DFT results

[PBEsol+DMFT] TiTaGe(0 0 1) surface in I4/mmm, tetragonal, 7.1 Å thick film: electronic specific heat coefficient = 7.437 mJ/(mol K²)
[PBEsol+DMFT] ZrNi5Pt3 in Imm2, orthorhombic: electronic specific heat coefficient = 62.910 mJ/(mol K²)